formula; symmetry; theory; result
TaSiN₃; No. 7; r²SCAN; "unit-cell volume 234.8 Å³; number of formula units Z 4"
CuGeOS; No. 129; rev-vdW-DF2; cell volume V (8 atoms) 143.3 Å³
ZrMnZnCu₃; No. 160; PBEsol; conventional cell volume (hexagonal axes, Z = 3) 246.9 Å³
NaNbO₂; No. 194; r2SCAN+rVV10; "unit-cell volume 86.24 Å³; number of formula units Z 2; volume per atom 10.78 Å³"
Mn₂Zn₃Al₃; No. 47; r²SCAN; "cell volume 111.4 Å³; number of atoms in the cell 8"
Sn3Si3Ge8; Cm; PBEsol; "volume of the conventional unit cell 684.7 Å³; number of formula units Z 2"
CoCu; No. 166; MEAM (force field); "unit cell volume (hexagonal axes, 6 atoms) 69.65 Å³; volume per atom 11.61 Å³"
HgZn₃O₄; No. 156; AM05; "unit-cell volume 104.7 Å³; number of formula units Z 1; volume per atom 13.09 Å³"
Ti₃Co₃Pt₂Al₂; No. 12; r²SCAN; "cell volume 276.8 Å³; number of atoms in the cell 20"
Sc5Se6S2; P21; r²SCAN; "volume of the unit cell 1257 Å³; number of atoms in the cell 52"
Ca₂Sn; No. 85; r2SCAN+rVV10; "cell volume 1026 Å³; number of atoms in the cell 30"
Hf₄CN; No. 109; r2SCAN+rVV10; "volume of the conventional unit cell 376.8 Å³; number of atoms in the cell 24"